First-principles data

Within r2SCAN, Y₃PdAl₃Sn₂ [P6̄2m, hexagonal] is found to have a nearest-neighbour bond length d(Pd–Al) of 2.71 Å, a nearest-neighbour bond length d(Y–Pd) of 2.89 Å and a nearest-neighbour bond length d(Al–Sn) of 2.90 Å.